Computed values

amorphous Fe73Co15B12 / DFT-r2SCAN (remark: a learned potential made the glass; some cells are partly ordered) / phonon heat capacity Cv(100 K) in the harmonic approximation 0.229 J/g·K / phonon heat capacity Cv(150 K) in the harmonic approximation 0.325 J/g·K / phonon heat capacity Cv(200 K) in the harmonic approximation 0.379 J/g·K / phonon heat capacity Cv(250 K) in the harmonic approximation 0.412 J/g·K / phonon heat capacity Cv(300 K) in the harmonic approximation 0.433 J/g·K / phonon heat capacity Cv(400 K) in the harmonic approximation 0.456 J/g·K